Calculated properties

r2SCAN predicts that ZrF$_4$ in P4$_2$/m has a mean free path above which phonons carry half of the heat at 300 K (Boltzmann transport, r²SCAN) of 22.2 nm, an isotope-pure κ$_{ph}$ at T = 300 K, averaged over directions (BTE, r2SCAN) of 4.64 W/m·K and a four-phonon contribution to the total scattering rate of heat-carrying phonons at 300 K (BTE, r2SCAN) of 6.3 %.

r2SCAN predicts that CaFeO$_4$ in P2/c has a mean free path above which phonons carry half of the heat at 300 K (Boltzmann transport, r²SCAN) of 9.8 nm, a four-phonon contribution to the total scattering rate of heat-carrying phonons at 300 K (BTE, r2SCAN) of 10.5 % and a fraction of bulk lattice thermal conductivity retained at a grain size of 50 nm at 300 K (r2SCAN) of 73.2 %.

r²SCAN+rVV10 gives Rb$_2$NpO$_4$ in I4/mmm a mean free path above which phonons carry half of the heat at 300 K (Boltzmann transport, r²SCAN) of 11.0 nm and a four-phonon contribution to the total scattering rate of heat-carrying phonons at 300 K (BTE, r2SCAN) of 12.6 %.